Computed values

C7H9LiO9S (space group P-1, triclinic) by r2SCAN+rVV10 → H 1s orbital occupancy per atom 0.4, mean energy of the filled hydrogen 1s states measured from the valence band edge -7.29 eV, C 2p orbital occupancy per atom 2.6, mean energy of the filled carbon 2p states measured from the valence band edge -5.32 eV, O 2p orbital occupancy per atom 4.8, mean energy of the filled oxygen 2p states measured from the valence band edge -4.45 eV